Computed values

According to DFT-PBE, PbSi9 in I-4 has a unit cell volume of 439.7 Å³ and a number of atoms in the cell of 20.
According to r2SCAN+rVV10, fcc elemental chromium has a conventional cell volume of 45.82 Å³, a number of atoms in the cell of 4 and a volume per atom of 11.45 Å³.